First-principles data

crystal; symmetry; system; method; remark; result; measured
monoclinic BaPtSi; P21/c; -; DFT (r2SCAN); -; D(EF) 0.37 per eV per atom; -
NdP5O14; Pmna; -; hybrid DFT (HSE06); 4f levels left out; theoretical smallest valence-to-conduction band separation at the same k-point 7.51 eV; -
monoclinic F7Fr2Ta; C2/c; -; DFT (r2SCAN); -; "Bader partial charge averaged over Fr sites 0.96 e; Bader partial charge averaged over Ta sites 3.28 e; Bader partial charge averaged over F sites -0.74 e"; -
MnFe(PO4)2; P21/m; -; r2SCAN+U and HSE06; -; ωLO,max 1229 cm-1; -
monoclinic HgMg3S6Zn2; Cm; -; PBEsol0; -; theoretical energy gap 3.51 eV; -
orthorhombic Pd8SbSn2; Immm; -; DFT (r2SCAN); -; D(EF) 0.39 per eV per atom; -
crystalline Nb3Ir on amorphous HfO2 with 4.5 O/nm² between them; -; -; r2SCAN with HSE06 band edges; "a learned potential made the glass; doubtful"; Schottky barrier Φp 3.849 eV; -
MgPdTeO6; P-31c; -; r2SCAN + SOC; -; "spin splitting of the valence band 0.00 meV; valence-band spin-splitting coefficient α 0.00 eV Å; conduction-band spin splitting Δc 0.00 meV; CB spin-splitting coefficient α 0.00 eV Å"; -
orthorhombic AgMg2Y; Cmcm; -; DFT (r2SCAN); -; "C_abs/V of a small sphere in water (400–700 nm) 25 μm²/μm³; C_abs/V of a small sphere in water (700–1350 nm) 4.5 μm²/μm³"; -
CrIr3; Pm-3m; -; DFT (PBEsol); -; a-axis lattice constant 3.776 Å; a = 3.801 Å (α', ordered Cu3Au type)
orthorhombic AlInO4Zn; Cmcm; Zn 2p3/2 core level; hybrid DFT (HSE06); -; binding energy below the valence band edge 1016.78 eV; -
hexagonal AlC2Hf4Si; P-6m2; -; DFT (r2SCAN); -; density of states N(E) averaged over approximately EF ± 0.2 eV 0.358 states/eV per atom; -
monoclinic S3Sc2; C2/m; -; DFT (r2SCAN); -; "ratio of bulk modulus to shear modulus 1.42; compressional wave velocity 6.40 km s⁻¹; speed of sound (transverse waves) 3.86 km s⁻¹; average elastic wave velocity vm 4.27 km s⁻¹; Debye temperature TD 458 K; minimum lattice thermal conductivity 1.0 W/m-K"; -
cubic Rb2O(111)/cubic Ge(111) interface; -; -; r2SCAN+rVV10; -; "interfacial work of separation 0.506 J/m2; closest atomic contact across the interface 3.49 Å; interface dipole Δ -3.37 eV"; -
tetragonal La3N5S2Ta2; I4/mmm; -; DFT (r2SCAN); -; "number of 2p electrons per nitrogen atom in filled states 4.1; centroid of the occupied N 2p PDOS (E_VBM = 0) -2.83 eV; number of 3p electrons per sulfur atom in filled states 4.7; centroid of the occupied S 3p PDOS (E_VBM = 0) -2.27 eV"; -
monoclinic Ag3AsSn6; P21/m; -; DFT (r2SCAN); -; formation energy 0.04 eV per atom; -